Calculated properties

Calculations on Co₂LaSb₂ [No. 139] with DFT-r2SCAN yield a magnetic moment of 0.00 μB per atom.